Calculated properties

Cu2ZnSnTe2Se2 (#42) (300 K) was studied in r2SCAN+rVV10, where its 50% quantile of the κL-weighted phonon frequency distribution equals 33 cm^-1 and its 90% quantile of the κL-weighted phonon frequency distribution equals 71 cm^-1.
Within r2SCAN, WRu2Zn (#225) is found to have an electrical resistivity at 300 K of 20.6 μΩ cm.
Within r2SCAN+rVV10, Y6Si2SbSe3 (#12) is found to have a plasma energy of 3.09 eV, a Fermi velocity vF (rms) of 7.10 ×10⁵ m/s, a product of resistivity and mean free path of 37.7 ×10⁻¹⁶ Ω m², a minimum plasma energy ħω_p of 2.64 eV, an ωp,max of 3.44 eV and a best-axis ρλ of 31.8 ×10⁻¹⁶ Ω m².
Ca2Bi2O7 (#74) (gap: HSE06, wavelength: 430, thickness: 400) was studied in r2SCAN with spin-orbit coupling, by independent particles and with the shift to HSE06's gap, where absorption reaches 1 per μm, where its threshold energy hν for an absorption coefficient of 1 per μm including the spin-orbit interaction equals 2.19 eV.
Within r2SCAN, Se-doped Er3Si5(11-21)/Si(001) interface (Se on Si site) (0.42 x 10^14 cm^-2) (remark: another sort of site lies lower; an idealized interface; this method failed its lab check) is found to have an impurity energy at the interface relative to the Si interior of -2.67 eV, an interfacial segregation energy relative to bulk Er3Si5 of -0.30 eV and a ΔφBn, doped minus clean interface of -0.07 eV.
Rh2VTe6 (#12) was studied in r2SCAN+rVV10, where its abs(m_spin) on V (SOC) equals 1.50 Bohr magnetons.
Zn on Ta's site in ZnTa2O6 (P42/mnm) (in the growth that favours it most) was studied in r2SCAN with HSE06 band edges, where its defect formation energy ΔHD,q (q = 0, EF = EV) equals 4.92 eV and its defect formation energy ΔHD,q (q = -3, EF = EV) equals 7.69 eV.
Y4PdAl (#216) was studied in r2SCAN, where its Pd 4d contribution to N(EF) in states per eV per Pd atom equals 0.14 and its Al 3p contribution to N(EF) in states per eV per Al atom equals 0.37.
ordered Cs0.5K1.5CdPb (#6) was studied in r2SCAN, where its Cs 5p PDOS per atom integrated over occupied states equals 6.0, its Cs 5p-band center vs. VBM (occupied states) equals -9.99 eV, its K 3p PDOS per atom integrated over occupied states equals 6.0, its K 3p-band center vs. VBM (occupied states) equals -15.46 eV, its Cd 4d PDOS per atom integrated over occupied states equals 10 and its Cd 4d-band center vs. VBM (occupied states) equals -8.89 eV.
Holes in ScTaCo2Sb2 (Pmn21) was studied in r2SCAN with spin–orbit coupling (remark: The undoped crystal's own electrons and holes change the coefficient by 10 μV/K or more up to 10¹⁹ per cm³ at 900 K, and the second set's often at heavier doping and lower temperature too. Those values hang on the gap, and on giving electrons and holes the same relaxation time. HSE06 gives these bands a gap of 1.21 eV), where its Seebeck coefficient (1e+18 cm⁻³ doping, 300 K) equals 556 uV/K, its Seebeck coefficient (1e+19 cm⁻³ doping, 300 K) equals 358 uV/K, its Seebeck coefficient (1e+20 cm⁻³ doping, 300 K) equals 164 uV/K and its Seebeck coefficient (1e+21 cm⁻³ doping, 300 K) equals 61 uV/K.
ordered Ga0.75Al0.25N (#8) was studied in r2SCAN (remark: signs depend on the cell's orientation), where its bare electronic contribution to r11 equals -0.01 pm/V, its bare electronic contribution to r51 equals -0.25 pm/V, its bare electronic contribution to r21 equals 0.14 pm/V, its bare electronic contribution to r13 equals -0.25 pm/V and its bare electronic contribution to r33 equals 0.14 pm/V.
Within r2SCAN, CsPd2Rh2O8 (P21/m) is found to have a bulk modulus K of 49 GPa.